| Crystal | Symmetry | Functional | Remark | Ratio of bulk modulus to shear modulus | Compressional wave velocity [km s⁻¹] | Transverse sound velocity [km s⁻¹] | Debye velocity [km s⁻¹] | Debye temp. [K] | Minimal lattice thermal conductivity (k$_{min}$) [W/(m·K)] |
|---|---|---|---|---|---|---|---|---|---|
| Co$_{3}$Sn$_{2}$Se$_{2}$ | R$\bar{3}$m | DFT (r2SCAN) | metallic, and in good metals electrons carry most of the heat | 1.95 | 4.59 | 2.53 | 2.82 | 330 | 0.83 |
| MgIn$_{2}$As$_{2}$ | P6$_{3}$/mmc | DFT (r2SCAN) | metallic, and in good metals electrons carry most of the heat | 1.88 | 4.18 | 2.33 | 2.59 | 265 | 0.58 |
| Ca$_{3}$Zn$_{4}$Al$_{7}$ | C2/m | DFT (r2SCAN) | metallic, and in good metals electrons carry most of the heat | 1.42 | 5.98 | 3.60 | 3.99 | 444 | 1.0 |
| Rb$_{2}$PbO$_{3}$ | Pnma | DFT (r2SCAN) | - | 2.40 | 3.43 | 1.77 | 1.99 | 217 | 0.52 |
| NbCoPd | Cmcm | DFT (r2SCAN) | metallic, and in good metals electrons carry most of the heat | 2.84 | 5.35 | 2.62 | 2.94 | 360 | 0.99 |
| TiNbSbO$_{6}$ | P$\bar{1}$ | DFT (r2SCAN) | - | 1.82 | 6.07 | 3.42 | 3.80 | 490 | 1.3 |
| K$_{2}$ZnSiO$_{4}$ | Pca2$_{1}$ | DFT (r2SCAN) | - | 2.19 | 5.72 | 3.05 | 3.40 | 417 | 1.1 |
| TaPtGa | F-43m | DFT (r2SCAN) | - | 2.46 | 4.69 | 2.41 | 2.70 | 305 | 0.77 |
| Sr$_{3}$Ag$_{2}$Fe$_{2}$O$_{5}$S$_{2}$ | I4/mmm | DFT (r2SCAN) | - | 2.03 | 5.34 | 2.91 | 3.25 | 388 | 1.0 |
| La$_{2}$YSb$_{3}$ | P$\bar{3}$m1 | r²SCAN+rVV10 | metallic, and in good metals electrons carry most of the heat | 1.70 | 4.17 | 2.39 | 2.66 | 247 | 0.48 |
| In$_{2}$SbP | I$\bar{4}$2d | r²SCAN+rVV10 | - | 2.06 | 4.18 | 2.27 | 2.53 | 244 | 0.51 |
| A-site-ordered perovskite SrCu$_{3}$Ti$_{4}$O$_{12}$ | - | DFT (r2SCAN) | - | 1.82 | 8.53 | 4.80 | 5.34 | 733 | 2.1 |
| Ba$_{2}$Sc$_{2}$O$_{5}$ | Pbam | DFT (r2SCAN) | - | 2.02 | 5.86 | 3.20 | 3.57 | 424 | 1.1 |
| Sr$_{2}$NiPt | R3m | r²SCAN+rVV10 | metallic, and in good metals electrons carry most of the heat | 2.32 | 2.94 | 1.54 | 1.72 | 164 | 0.34 |
| Ti3Si | P42/n | DFT (r2SCAN) | metallic, and in good metals electrons carry most of the heat | 1.84 | 7.24 | 4.07 | 4.52 | 531 | 1.3 |
| HfSn(PO$_{4}$)$_{2}$ | C2/m | DFT (r2SCAN) | - | 1.70 | 4.96 | 2.85 | 3.16 | 392 | 1.0 |
| OsSe2Br12 | C2/m | r²SCAN+rVV10 | - | 2.32 | 2.03 | 1.06 | 1.19 | 113 | 0.24 |
| NbRuRhZn | F$\bar{4}$3m | DFT (r2SCAN) | metallic, and in good metals electrons carry most of the heat | 2.35 | 5.96 | 3.11 | 3.48 | 424 | 1.1 |
| NaCl-type LuBi | - | r²SCAN+rVV10 | metallic, and in good metals electrons carry most of the heat | 1.54 | 3.30 | 1.95 | 2.16 | 209 | 0.42 |
| Hg$_{2}$CdTe$_{3}$ | Cc | r²SCAN+rVV10 | - | 3.23 | 2.91 | 1.36 | 1.53 | 140 | 0.29 |
| MgCuAuAl | F$\bar{4}$3m | DFT (r2SCAN) | metallic, and in good metals electrons carry most of the heat | 3.12 | 4.35 | 2.06 | 2.32 | 278 | 0.77 |
| Sr$_{4}$OCl$_{6}$ | P6$_{3}$mc | r²SCAN+rVV10 | - | 2.46 | 4.29 | 2.20 | 2.47 | 251 | 0.56 |
| RhS$_{2}$ | Pa$\bar{3}$ | DFT (r2SCAN) | metallic, and in good metals electrons carry most of the heat | 2.83 | 5.80 | 2.84 | 3.19 | 379 | 1.0 |
| Sc$_{3}$Co$_{2}$Pd | P4/mmm | DFT (r2SCAN) | metallic, and in good metals electrons carry most of the heat | 1.80 | 5.56 | 3.14 | 3.49 | 410 | 1.0 |
| CuAuSe$_{3}$S | P2$_{1}$/m | DFT (r2SCAN) | - | 1.64 | 3.30 | 1.91 | 2.12 | 227 | 0.51 |
| V4WPt5 | P4/mmm | DFT (r2SCAN) | metallic, and in good metals electrons carry most of the heat | 1.62 | 5.09 | 2.96 | 3.28 | 401 | 1.0 |
| LiPt$_{7}$ | Fm$\bar{3}$m | DFT (r2SCAN) | metallic, and in good metals electrons carry most of the heat | 2.91 | 4.28 | 2.08 | 2.34 | 283 | 0.78 |
| ZnNi$_{2}$WO$_{6}$ | R3 | r²SCAN+U | - | 2.36 | 5.17 | 2.69 | 3.01 | 408 | 1.2 |
| Hf$_{2}$Co$_{2}$Ga | Immm | DFT (r2SCAN) | metallic, and in good metals electrons carry most of the heat | 2.50 | 4.54 | 2.32 | 2.60 | 310 | 0.82 |
| Y$_{3}$PtN | Cmcm | DFT (r2SCAN) | metallic, and in good metals electrons carry most of the heat | 3.19 | 4.40 | 2.07 | 2.33 | 252 | 0.63 |
| Sr$_{3}$ScCrO$_{6}$ | R$\bar{3}$c | r²SCAN+U | - | 1.65 | 6.58 | 3.81 | 4.23 | 530 | 1.4 |
| ZrPdCu | I4mm | DFT (r2SCAN) | metallic, and in good metals electrons carry most of the heat | 2.82 | 5.03 | 2.47 | 2.77 | 326 | 0.86 |